DFT results

r2SCAN run on Sr2La6Cu3IrO16 (C2/m) finished: mean field temperature = 379 K
LDA run on HfVZr3S10 (P3m1) finished: magnetic moment = 0.1 μB/atom
r2SCAN run on MoPt4Cu (C2/m) finished: electrons per atom (filled shells, Mo 4d) = 5.1, band centre from the Fermi level (filled shells, Mo 4d) = -3.18 eV, electrons per atom (filled shells, Pt 5d) = 8.9, band centre from the Fermi level (filled shells, Pt 5d) = -3.57 eV, electrons per atom (filled shells, Cu 3d) = 9.7, band centre from the Fermi level (filled shells, Cu 3d) = -2.43 eV
DD-RSH-CAM run on Ca5Ge3O11 (P-1), Ca on Ge's site, site 2i at 0.45 0.43 0.27 finished: transition level above valence band (+3/+2) = 1.73 eV, transition level below conduction band (+3/+2) = 5.42 eV, transition level above valence band (+2/0) = 3.06 eV, transition level below conduction band (+2/0) = 4.09 eV, transition level above valence band (0/-1) = 3.30 eV, transition level below conduction band (0/-1) = 3.85 eV
r2SCAN run on Ti6IrTe2 (P-62m) finished: interband ε2 (0.5 eV) = 61, interband ε2 (0.75 eV) = 45, interband ε2 (1 eV) = 43, interband ε2 (1.25 eV) = 37, interband ε2 (1.5 eV) = 29, interband ε2 (2 eV) = 23
r2SCAN+D3(BJ) run on In3GaSe3S (R3m), at 3 GPa finished: change in volume = -7.791 %
r2SCAN run on MoNiAg2Al6 (Amm2) finished: volume = 15 Å³/atom
LDA run on SnPbSi2Se6 (P312) finished: formation energy = -0.4 eV/atom
r2SCAN run on Na2ZnGeO4 (Pc), temp. 300 K finished: frequency below which heat is carried in 100 nm grains (50%) = 66 cm-1, frequency below which heat is carried in 100 nm grains (90%) = 177 cm-1
r2SCAN with HSE06 band edges run on PtSnSe (Pca21), N on Se's site, in the growth that favours it most finished: formation energy with Fermi level in mid gap = 4.30 eV
r2SCAN run on Sr2Au2Ge (C2/m) finished: formation energy = -0.7 eV/atom
HSE06 run on Yb2SnNbO6 (C2/m) finished: calculated band gap = 0.1 eV